Simulation summary

Pt3Cs2Se4 (Fmmm), valence-band holes
functional: r²SCAN + spin-orbit coupling
absolute Seebeck coefficient S(T = 600 K) at doping level N = 1e+18 cm⁻³: 608 uV/K
absolute Seebeck coefficient S(T = 600 K) at doping level N = 1e+19 cm⁻³: 411 uV/K
absolute Seebeck coefficient S(T = 600 K) at doping level N = 1e+20 cm⁻³: 225 uV/K
absolute Seebeck coefficient S(T = 600 K) at doping level N = 1e+21 cm⁻³: 96 uV/K

BeCd3Se4 (P-43m), valence-band holes
functional: r²SCAN + spin-orbit coupling
absolute Seebeck coefficient S(T = 600 K) at doping level N = 1e+18 cm⁻³: 702 uV/K
absolute Seebeck coefficient S(T = 600 K) at doping level N = 1e+19 cm⁻³: 504 uV/K
absolute Seebeck coefficient S(T = 600 K) at doping level N = 1e+20 cm⁻³: 310 uV/K
absolute Seebeck coefficient S(T = 600 K) at doping level N = 1e+21 cm⁻³: 148 uV/K

LaOS (Cmce), electrons
functional: r²SCAN + spin-orbit coupling
absolute Seebeck coefficient S(T = 600 K) at doping level N = 1e+18 cm⁻³: -768 uV/K
absolute Seebeck coefficient S(T = 600 K) at doping level N = 1e+19 cm⁻³: -569 uV/K
absolute Seebeck coefficient S(T = 600 K) at doping level N = 1e+20 cm⁻³: -371 uV/K
absolute Seebeck coefficient S(T = 600 K) at doping level N = 1e+21 cm⁻³: -175 uV/K

AlScBi2O6 (P2_1/c), valence-band holes
functional: r²SCAN + spin-orbit coupling
absolute Seebeck coefficient S(T = 600 K) at doping level N = 1e+18 cm⁻³: 695 uV/K
absolute Seebeck coefficient S(T = 600 K) at doping level N = 1e+19 cm⁻³: 497 uV/K
absolute Seebeck coefficient S(T = 600 K) at doping level N = 1e+20 cm⁻³: 302 uV/K
absolute Seebeck coefficient S(T = 600 K) at doping level N = 1e+21 cm⁻³: 129 uV/K

Al2Mg2BaN4 (Cm), free carriers (electrons)
functional: r²SCAN + spin-orbit coupling
absolute Seebeck coefficient S(T = 600 K) at doping level N = 1e+18 cm⁻³: -598 uV/K
absolute Seebeck coefficient S(T = 600 K) at doping level N = 1e+19 cm⁻³: -401 uV/K
absolute Seebeck coefficient S(T = 600 K) at doping level N = 1e+20 cm⁻³: -212 uV/K
absolute Seebeck coefficient S(T = 600 K) at doping level N = 1e+21 cm⁻³: -70 uV/K

chalcopyrite CaGeN2, valence-band holes
functional: r²SCAN + spin-orbit coupling
absolute Seebeck coefficient S(T = 600 K) at doping level N = 1e+18 cm⁻³: 615 uV/K
absolute Seebeck coefficient S(T = 600 K) at doping level N = 1e+19 cm⁻³: 417 uV/K
absolute Seebeck coefficient S(T = 600 K) at doping level N = 1e+20 cm⁻³: 230 uV/K
absolute Seebeck coefficient S(T = 600 K) at doping level N = 1e+21 cm⁻³: 111 uV/K

wurtz-stannite CdLi2SiS4, valence-band holes
functional: r²SCAN + spin-orbit coupling
absolute Seebeck coefficient S(T = 600 K) at doping level N = 1e+18 cm⁻³: 701 uV/K
absolute Seebeck coefficient S(T = 600 K) at doping level N = 1e+19 cm⁻³: 502 uV/K
absolute Seebeck coefficient S(T = 600 K) at doping level N = 1e+20 cm⁻³: 305 uV/K
absolute Seebeck coefficient S(T = 600 K) at doping level N = 1e+21 cm⁻³: 117 uV/K

TeSeO4 (Cc), holes
functional: r²SCAN + spin-orbit coupling
absolute Seebeck coefficient S(T = 600 K) at doping level N = 1e+18 cm⁻³: 759 uV/K
absolute Seebeck coefficient S(T = 600 K) at doping level N = 1e+19 cm⁻³: 560 uV/K
absolute Seebeck coefficient S(T = 600 K) at doping level N = 1e+20 cm⁻³: 362 uV/K
absolute Seebeck coefficient S(T = 600 K) at doping level N = 1e+21 cm⁻³: 166 uV/K

antiperovskite BiCa3N, valence-band holes
functional: HSE06 + spin-orbit coupling
absolute Seebeck coefficient S(T = 600 K) at doping level N = 1e+18 cm⁻³: 406 uV/K
absolute Seebeck coefficient S(T = 600 K) at doping level N = 1e+19 cm⁻³: 219 uV/K
absolute Seebeck coefficient S(T = 600 K) at doping level N = 1e+20 cm⁻³: 81 uV/K

Cu2RbBr3 (Cmcm), free carriers (electrons)
functional: HSE06 + spin-orbit coupling
absolute Seebeck coefficient S(T = 600 K) at doping level N = 1e+18 cm⁻³: -437 uV/K
absolute Seebeck coefficient S(T = 600 K) at doping level N = 1e+19 cm⁻³: -244 uV/K
absolute Seebeck coefficient S(T = 600 K) at doping level N = 1e+20 cm⁻³: -87 uV/K

MgSr2TeO6 (C2/m), free carriers (electrons)
functional: r²SCAN + spin-orbit coupling
absolute Seebeck coefficient S(T = 600 K) at doping level N = 1e+18 cm⁻³: -481 uV/K
absolute Seebeck coefficient S(T = 600 K) at doping level N = 1e+19 cm⁻³: -286 uV/K
absolute Seebeck coefficient S(T = 600 K) at doping level N = 1e+20 cm⁻³: -116 uV/K

PtRb2H4 (P4_2/mnm), free carriers (electrons)
functional: HSE06 + spin-orbit coupling
absolute Seebeck coefficient S(T = 600 K) at doping level N = 1e+18 cm⁻³: -737 uV/K
absolute Seebeck coefficient S(T = 600 K) at doping level N = 1e+19 cm⁻³: -539 uV/K
absolute Seebeck coefficient S(T = 600 K) at doping level N = 1e+20 cm⁻³: -341 uV/K
absolute Seebeck coefficient S(T = 600 K) at doping level N = 1e+21 cm⁻³: -148 uV/K

iridarsenite (IrAs2) (P21/c), electrons
functional: HSE06 + spin-orbit coupling
absolute Seebeck coefficient S(T = 600 K) at doping level N = 1e+18 cm⁻³: -691 uV/K
absolute Seebeck coefficient S(T = 600 K) at doping level N = 1e+19 cm⁻³: -493 uV/K
absolute Seebeck coefficient S(T = 600 K) at doping level N = 1e+20 cm⁻³: -303 uV/K
absolute Seebeck coefficient S(T = 600 K) at doping level N = 1e+21 cm⁻³: -151 uV/K

rhombohedral B4C (R-3m), holes
functional: r²SCAN + spin-orbit coupling
absolute Seebeck coefficient S(T = 600 K) at doping level N = 1e+18 cm⁻³: 724 uV/K
absolute Seebeck coefficient S(T = 600 K) at doping level N = 1e+19 cm⁻³: 526 uV/K
absolute Seebeck coefficient S(T = 600 K) at doping level N = 1e+20 cm⁻³: 327 uV/K
absolute Seebeck coefficient S(T = 600 K) at doping level N = 1e+21 cm⁻³: 134 uV/K

CaB2C2 (I4/mcm), free carriers (electrons)
functional: r²SCAN + spin-orbit coupling
remark: The undoped crystal's own electrons and holes change the coefficient by 10 μV/K or more up to 10¹⁸ per cm³ at 600 K and up to 10¹⁹ at 900 K, and the second set's often at heavier doping and lower temperature too. Those values hang on the gap, and on giving electrons and holes the same relaxation time. r2SCAN usually makes a gap too narrow. HSE06 gives these bands a gap of 0.98 eV
absolute Seebeck coefficient S(T = 600 K) at doping level N = 1e+18 cm⁻³: -545 uV/K
absolute Seebeck coefficient S(T = 600 K) at doping level N = 1e+19 cm⁻³: -400 uV/K
absolute Seebeck coefficient S(T = 600 K) at doping level N = 1e+20 cm⁻³: -210 uV/K
absolute Seebeck coefficient S(T = 600 K) at doping level N = 1e+21 cm⁻³: -78 uV/K

monocalcium aluminate (CaAl2O4) (P6_3), free carriers (electrons)
functional: HSE06 + spin-orbit coupling
absolute Seebeck coefficient S(T = 600 K) at doping level N = 1e+18 cm⁻³: -477 uV/K
absolute Seebeck coefficient S(T = 600 K) at doping level N = 1e+19 cm⁻³: -282 uV/K
absolute Seebeck coefficient S(T = 600 K) at doping level N = 1e+20 cm⁻³: -112 uV/K